Calculated properties

We ran r2SCAN on UCr2Si2 (space group I4/mmm) and found that its n(U 6d) per atom summed over filled states is 2.9, its occupied U 6d band center relative to the Fermi level is -2.87 eV, its n(U 5f) per atom summed over filled states is 2.9, its occupied U 5f band center relative to the Fermi level is -0.54 eV, its n(Cr 3d) per atom summed over filled states is 5.0 and its occupied Cr 3d band center relative to the Fermi level is -2.07 eV.

When Pd3Se4 (space group C2/m) is calculated with r²SCAN+rVV10, the volume per atom is 19.4 Å³ per atom.

We ran r2SCAN on Ti3Co2RuSi3 (space group Amm2) and found that its heat of formation is -0.79 eV atom⁻¹.

We ran PBEsol on Hg4ZnS4Se (space group R3m) (at the lattice parameters of Cd4ZnS4Se) (remark: without LO-TO splitting) and found that its top zone-centre optical mode is 319 cm⁻¹.

We ran r²SCAN+rVV10 on C20H17ClN2O4 (space group P1) and found that its density of states effective mass for electrons is 13 m0, its conduction band effective density of states Nc at 300 K is 1.2e+21 per cm³, its energy offset of the second conduction band from the first is 1.01 eV, its effective mass (holes) is 11 m0, its hole DOS mass mdh is 11 m0 and its effective DOS Nv (T = 300 K) is 8.7e+20 per cm³.

We ran r2SCAN on Eu5Ge3 (space group I4/mcm) and found that its N_5d(EF) of Eu in states/(eV·Eu atom) is 0.30, its N_4f(EF) of Eu in states/(eV·Eu atom) is 0.97, its N_4s(EF) of Ge in states/(eV·Ge atom) is 0.007 and its N_4p(EF) of Ge in states/(eV·Ge atom) is 0.38.

We ran r2SCAN on Ti10Ge7 (space group P-31m) and found that its a-axis lattice constant is 7.674 Å and its c-axis length is 5.307 Å.

We ran r2SCAN on Al on Ti's site next to interstitial H in anatase TiO2 (space group I41/amd) and found that its (+/0) charge transition level above the VBM is 0.01 eV.

When the N self-interstitial in aluminum nitride (space group Fm-3m) is calculated with r²SCAN with HSE06 band edges, the FWHM at 300 K of the luminescence from electron capture by a centre of charge 0 is 0.81 eV.

We ran r2SCAN on the (10-11) surface of TiNbGaC (space group P-6m2) (ending in Nb over C and, on the other side, ending in Ga over Ti and C) and found that its mean specific surface energy is 2.31 J/m² and its mean surface stress (fxx + fyy)/2 (tension positive) is 1.8 N/m.

When Mg4Pd5Ga (space group P4/mmm) is calculated with r2SCAN, the K0 is 112 GPa.

We ran r2SCAN on RaPdTeO6 (space group P312) and found that its n(O 2p) per atom summed over filled states is 5.0 and its centroid of the occupied O 2p PDOS (E_VBM = 0) is -2.67 eV.